Computed values

r2SCAN+rVV10 predicts that ordered FrI0.25Br0.75 in Im-3m, no. 229 has a net spin moment of 0.00 μ_B/atom. r2SCAN+D4 gives VOF3 (vanadium trifluoride oxide) in Pmm2, no. 25 a net spin moment of 0.00 μ_B/atom. r²SCAN gives NaTiF5 in C2/c a net spin moment of 0.00 μ_B/atom. r²SCAN gives CuScO3 in P63/mmc a net spin moment of 0.00 μ_B/atom. rev-vdW-DF2 predicts that RhLuCl6 in P312, no. 149 has a net spin moment of 0.00 μ_B/atom. HSE predicts that BaThO3 in Pm-3m has a net spin moment of 0.00 μ_B/atom. r2SCAN+rVV10 gives VCsO2 in I-42d, no. 122 a net spin moment of 0.50 μ_B/atom. r²SCAN gives Mo6TlSe6S2 in R-3, no. 148 (remark: the magnetic order is undecided) a net spin moment of 0.05 μ_B/atom. r²SCAN predicts that Eu2H3I in P-3m1, no. 164 (remark: the magnetic order is undecided) has a net spin moment of 2.33 μ_B/atom. r²SCAN gives RhMgP in Pnma, no. 62 a net spin moment of 0.00 μ_B/atom. r²SCAN predicts that CuLuS2 in P2_1/c, no. 14 has a net spin moment of 0.00 μ_B/atom. r²SCAN predicts that AuCsAs2 in R-3, no. 148 has a net spin moment of 0.00 μ_B/atom.